Simulation summary

r²SCAN+U predicts that Ti<sub>2</sub>O<sub>3</sub> (C2/m, #12) has a nearest-neighbour Ti–O distance of 1.99 angstrom. r2SCAN gives RhPt<sub>3</sub>B<sub>2</sub> (Pm, #6) a nearest-neighbour Rh–B distance of 2.10 angstrom and a nearest-neighbour Pt–B distance of 2.13 angstrom. r²SCAN+rVV10 gives C4H6LiN3O6 (P-1) a nearest-neighbour O–H distance of 0.97 angstrom, a nearest-neighbour N–H distance of 1.03 angstrom, a nearest-neighbour C–O distance of 1.23 angstrom, a N–N nearest-neighbor distance of 1.30 angstrom, a nearest-neighbour C–N distance of 1.34 angstrom and a nearest-neighbour Li–O distance of 1.91 angstrom. r2SCAN gives Cr<sub>3</sub>Mn<sub>3</sub>P<sub>2</sub> (C2, #5) a nearest-neighbour Cr–P distance of 2.34 angstrom and a nearest-neighbour Mn–P distance of 2.37 angstrom. r2SCAN predicts that Sc<sub>2</sub>Zn<sub>6</sub>Sn<sub>3</sub> (P-62m, #189) has a Zn–Zn nearest-neighbor distance of 2.51 angstrom, a nearest-neighbour Zn–Sn distance of 2.62 angstrom and a nearest-neighbour Sc–Sn distance of 3.11 angstrom. r²SCAN+U gives CaCrO3 (P-1) a nearest-neighbour Cr–O distance of 1.85 angstrom and a nearest-neighbour Ca–O distance of 2.25 angstrom. r2SCAN predicts that ZrNbHgC (P-3m1, #164) has a nearest-neighbour Nb–C distance of 2.19 angstrom, a nearest-neighbour Zr–C distance of 2.28 angstrom and a nearest-neighbour Nb–Hg distance of 3.05 angstrom. r2SCAN gives Ti<sub>2</sub>As (Pnma, #62) a nearest-neighbour Ti–As distance of 2.53 angstrom. r2SCAN predicts that CaLa<sub>2</sub>Zn<sub>2</sub> (Cmcm, #63) has a nearest-neighbour La–Zn distance of 3.16 angstrom and a nearest-neighbour Ca–Zn distance of 3.19 angstrom. r2SCAN gives LuPdCuCd (F-43m, #216) a nearest-neighbour Cu–Cd distance of 2.85 angstrom, a nearest-neighbour Lu–Pd distance of 2.85 angstrom and a nearest-neighbour Pd–Cd distance of 2.85 angstrom. r2SCAN predicts that CaNi<sub>4</sub>As<sub>3</sub> (P4/mmm, #123) has a nearest-neighbour Ni–As distance of 2.32 angstrom and a nearest-neighbour Ca–As distance of 3.11 angstrom. r²SCAN+rVV10 predicts that C<sub>7</sub>H<sub>8</sub>O<sub>9</sub>PbS (P-1, #2) has a nearest-neighbour H–O distance of 0.97 angstrom, a nearest-neighbour H–C distance of 1.08 angstrom, a nearest-neighbour C–O distance of 1.27 angstrom, a C–C nearest-neighbor distance of 1.38 angstrom, a nearest-neighbour O–S distance of 1.46 angstrom and a nearest-neighbour Pb–O distance of 2.48 angstrom.